[PBEsol+DMFT] titanium gold carbide Ti2AuC (R-3m, rhombohedral): electronic heat capacity coefficient γ = 9.568 mJ/(mol K²)
[PBEsol+DMFT] SnV2S5Te (P3m1): electronic heat capacity coefficient γ = 41.868 mJ/(mol K²)